Calculated properties

Task: estimate the HSE06 result for FeInMn (space group Pnma) (remark: doubtful: it relaxed to a cell whose proportions differ from the given one's by over 8%).
Answer: calculated E_gap 0.00 eV

Q: What does G0W0 with spin-orbit coupling give for Li4O22PoTa7 (space group R-3)?
A: The calculated E_gap is 2.28 eV.